B2 PdAl (space group Pm-3m); DFT (r2SCAN); cell volume (Z = 1): 28.43 Å³
cubic Ba2ZnSeO6 (space group Fm-3m); DFT-LDA; unit cell volume: 485.9 Å³; number of atoms in the cell: 40